Compound	Symmetry	System	Theory	Remark	Result
monoclinic HfSb$_{6}$Sc$_{5}$	C2/m	-	r²SCAN+rVV10	-	shear modulus 45.7 GPa; Young's modulus 115 GPa; Poisson ratio 0.25; density 6.31 g/cm³; hydrostatic bulk modulus 77.6 GPa; universal anisotropy index 1.1
Mn3FeAsP3	Pm	-	r2SCAN	-	plasma frequency 1.53 eV; rms Fermi velocity 1.54 ×10⁵ m/s; resistivity times mean free path 36.8 ×10⁻¹⁶ Ω m²; lowest plasma frequency 1.16 eV; highest plasma frequency 1.82 eV; resistivity times mean free path along best axis 27.1 ×10⁻¹⁶ Ω m²
hexagonal Hf$_{5}$Y	P$\bar{6}$2m	-	r2SCAN	-	mean interband ε2 from 800 to 2500 nm 35
Sc5Te4	I4/m	-	r2SCAN	the magnetic order is undecided	magnetic moment 0.47 μB per atom
CoGaTeO6	C2/c	-	HSE06	-	sizes of the largest moments within atomic spheres (Co) 3.17 μB
YGaTe3	Ama2	-	r²SCAN+rVV10	-	hole density of states mass 0.56 m_e; effective density of valence states at 300 K 1e+19 per cm³; distance to the next valence band 0.23 eV
MgCdSi2As4	I-4	(110) surface	r2SCAN	-	surface energy 0.69 J/m²
monoclinic CNSc$_{4}$	P2/m	-	r2SCAN	-	electrons outside the atoms per formula unit 0.22
Ba4Tl3InSb4	Cm	-	PBEsol	-	lowest optical phonon at the zone centre (negative if imaginary) 38.74 cm⁻¹
HfO$_{2}$(10$\bar{1}$) [P2$_{1}$/c]/BaTiO$_{3}$(110) [P4mm]	-	-	r²SCAN+rVV10	-	work of separation 2.15 J/m²; shortest distance across 1.88 Å
orthorhombic AuBa$_{2}$CoN$_{2}$	Pmmm	-	LDA	doubtful: it includes the strain energy of another functional's geometry	formation energy -0.58 eV per atom
Hf2ON2	P1	-	r²SCAN shifted to the HSE06 gap	-	onset of direct absorption at 1 per μm 3.70 eV; computed onset above band gap 0.53 eV; onset of direct absorption at 10 per μm 4.20 eV; direct absorption at 589 nm 0.00 per μm; efficiency of an ideal solar cell 0.5 μm thick by direct absorption 1.0 %
triclinic ordered AgCd$_{0.5}$Zn$_{1.5}$GaS$_{4}$	P1	Ga-site Si (SiGa), site 1a at 0.98 0.99 0.51, in the growth that favours it most	r²SCAN with HSE06 band edges	-	formation energy with Fermi level at valence band top (charge +1) -0.89 eV; formation energy with Fermi level at valence band top (charge 0) 1.74 eV; formation energy with Fermi level at valence band top (charge -1) 4.66 eV
LaOS(201) [Cmce]/CaF$_{2}$(110) [Fm$\bar{3}$m]	-	-	r²SCAN+rVV10	-	work of separation 0.79 J/m²; shortest distance across 2.19 Å; interface dipole 0.88 eV
tetragonal BrCs$_{2}$I$_{5}$Mo	I4mm	-	HSE06	-	computed band gap 0.00 eV
La3Pd7Ga4	C2/m	-	r2SCAN	-	absorption of a small sphere in water (400 to 700 nm) 17 μm²/μm³; absorption of a small sphere in water (700 to 1350 nm) 6.0 μm²/μm³
Y4CuAg2Zn	R-3m	-	r2SCAN	-	nearest neighbours (Y–Cu) 3.04 Å; nearest neighbours (Y–Ag) 3.06 Å; nearest neighbours (Y–Zn) 3.11 Å
amorphous Fe61B24Zr15	-	-	r2SCAN	a learned potential made the glass	density 7.056 g/cm³; formation energy -0.063 eV/atom
monoclinic GeRuSc$_{2}$Si	C2/m	-	r2SCAN	-	mean Bader basin volume (Sc) 11.6 Å³; mean Bader basin volume (Ru) 22.0 Å³; mean Bader basin volume (Ge) 26.7 Å³; mean Bader basin volume (Si) 15.5 Å³
6H-Ba$_{3}$Ir$_{2}$LuO$_{9}$	-	-	r2SCAN	-	mean Bader charge (Ba) 1.61 e; mean Bader charge (Lu) 2.17 e; mean Bader charge (Ir) 1.81 e; mean Bader charge (O) -1.18 e
monoclinic C$_{12}$F$_{10}$N$_{2}$	C2/c	-	HSE06	-	computed band gap 2.83 eV
Ti(0001)/TeO$_{2}$(101) interface	-	-	r²SCAN+rVV10	the interface didn't stay intact; this method failed its lab check	work of separation 5.74 J/m²; work of adhesion (at most twice the metal's surface energy) 4.81 J/m²; contact angle 0 degrees
Ni3P2	C2/m	-	r2SCAN	-	field gradient Vzz (P) 6.32 ×10²¹ V/m²; field gradient's asymmetry (P) 0.48
orthorhombic La$_{2}$RhY	Cmcm	-	r2SCAN	-	field gradient Vzz (Rh) 8.42 ×10²¹ V/m²; field gradient's asymmetry (Rh) 0.61
monoclinic CGe$_{2}$Mn$_{2}$Sc$_{2}$	C2/m	-	r2SCAN	-	elastic constant (C11) 180 GPa; elastic constant (C12) 63.1 GPa; elastic constant (C13) 47.4 GPa; elastic constant (C22) 165 GPa; elastic constant (C23) 93.3 GPa; elastic constant (C33) 179 GPa
cubic Ir$_{2}$S$_{4}$Zn	Fd$\bar{3}$m	conduction-band electrons	r²SCAN + spin-orbit coupling	The undoped crystal's own electrons and holes change the coefficient by 10 μV/K or more up to 10¹⁸ per cm³ at 900 K, and the second set's often at heavier doping and lower temperature too. Those values hang on the gap, and on giving electrons and holes the same relaxation time. r2SCAN usually makes a gap too narrow. HSE06 gives these bands a gap of 2.13 eV	highest power factor over relaxation time (300 K) 30 ×10¹⁰ W/(m K² s); highest power factor over relaxation time (600 K) 87 ×10¹⁰ W/(m K² s); highest power factor over relaxation time (900 K) 140 ×10¹⁰ W/(m K² s)
gehlenite (dicalcium aluminosilicate)	-	-	r2SCAN	-	electrons per atom (filled shells, Al 3p) 0.7; band centre from the valence band top (filled shells, Al 3p) -3.22 eV; electrons per atom (filled shells, Si 3p) 0.9; band centre from the valence band top (filled shells, Si 3p) -4.60 eV; electrons per atom (filled shells, O 2p) 5.2; band centre from the valence band top (filled shells, O 2p) -2.29 eV
tetragonal Ba$_{2}$Ge$_{4}$NiZn$_{3}$	P$\bar{4}$m2	-	r2SCAN	-	formation energy -0.38 eV per atom
NaNS2O4F2	P21/c	-	r2SCAN	-	bulk over shear modulus 2.25; longitudinal sound speed 2.94 km/s; transverse sound speed 1.55 km/s; mean sound speed 1.73 km/s; Debye temperature 212 K; minimum lattice thermal conductivity 0.57 W/(m K)
tetragonal MgMnO$_{4}$Zn	P4$_{1}$22	-	r²SCAN+U	-	largest atomic moment 2.61 μB; magnetisation 0.00 T; lead of parallel spins over the best other order -2 meV per magnetic atom
LiVTe2	C2/m	-	r2SCAN	-	site moments (V) 2.14 μB; site moments (Te) -0.12 μB
beta-lithium orthophosphate	Pmn2$_{1}$	O self-interstitial (O$_{\mathrm{i}}$)	r²SCAN with HSE06 band edges	-	emission width at 300 K (hole capture at charge -1) 0.97 eV